DFT results

Crystal & Symmetry & System & Method & Energy relative to the unstrained structure [meV/atom] & Shearing stress [GPa] \\
\hline
LaTaO$_4$ & Cmc2$_1$ & shear strain of +0.75% between the [001] and [100] directions & SevenNet-l3i5+D3(BJ) (machine-learned potential) & 0.218 & 0.680 \\